| crystal | symmetry | theory | result |
|---|---|---|---|
| NpAm2O6 | P-3m1, no. 164 | r²SCAN+U | site moments (Np) 2.53 μB; site moments (Am) 4.92 μB |
| CoRh3 | P63/mmc, no. 194 | DFT-r2SCAN | site moments (Co) 2.28 μB; site moments (Rh) 0.59 μB |
| K3CrBrF6 | Pbam | r²SCAN+U | site moments (Cr) 1.63 μB |
| Sr6RhN | C2/m, no. 12 | r²SCAN+rVV10 | site moments (Rh) 0.07 μB |
| Tl2UPuO6 | Fm-3m, no. 225 | DFT-r2SCAN | site moments (U) 0.05 μB; site moments (Pu) 3.55 μB |
| GdInBr6 | C2 | r²SCAN+rVV10 | site moments (Gd) 6.97 μB |
| PbPa2F11 | Ibam, no. 72 | DFT-r2SCAN | site moments (Pa) 0.40 μB |
| C6H20CuMnO16 | P-1, no. 2 | r²SCAN+U+rVV10 | site moments (Cu) -0.71 μB; site moments (Mn) 4.28 μB |
| V3MoFe2 | Cmmm, no. 65 | DFT-r2SCAN | site moments (Mo) 0.51 μB |
| Cs2Pa2S5 | Cmce | r²SCAN+rVV10 | site moments (Pa) 0.80 μB |
| Y2Co2Ru | C2/c, no. 15 | DFT-r2SCAN | site moments (Y) -0.17 μB; site moments (Co) 1.56 μB; site moments (Ru) 0.76 μB |
| NiOCl | Pmmn, no. 59 | r²SCAN+U+rVV10 | site moments (Ni) 1.20 μB; site moments (O) -0.16 μB; site moments (Cl) -0.07 μB |
| Mg6RuGa2 | P-62m, no. 189 | DFT-r2SCAN | site moments (Ru) 0.88 μB |
| EuZnOSe | P63mc | DFT-r2SCAN | site moments (Eu) 6.65 μB; site moments (O) -0.05 μB |
| Rb3LiSc2Cl9 | P-3m1 | r²SCAN+rVV10 | site moments (Sc) 0.33 μB |
| HfVSn4 | I4/mcm, no. 140 | DFT-r2SCAN | site moments (Hf) -0.24 μB; site moments (V) 1.38 μB |
| K3CeY2S6 | C2/m, no. 12 | r²SCAN+rVV10 | site moments (Ce) 0.99 μB |
| K2Cu3FeF12 | P-1, no. 2 | r²SCAN+U | site moments (Fe) 3.98 μB |
| AmTaN3 | Pnma | DFT-r2SCAN | site moments (Am) 5.13 μB; site moments (Ta) 0.04 μB |
| CuCo2O4 | I41/amd, no. 141 | r²SCAN+U | site moments (Cu) 0.63 μB; site moments (Co) 0.03 μB; site moments (O) 0.07 μB |
| CsCaPuBr6 | P-31c | r²SCAN+rVV10 | site moments (Pu) 4.80 μB |
| ordered Eu2NBr0.5Cl0.5 | P-6m2, no. 187 | DFT-r2SCAN | site moments (N) -0.23 μB |
| CaEuI4 | P2/m, no. 10 | r²SCAN+rVV10 | site moments (Eu) 6.93 μB |
| Sc2Co3Si | R-3m, no. 166 | DFT-r2SCAN | site moments (Sc) -0.19 μB; site moments (Co) 1.16 μB |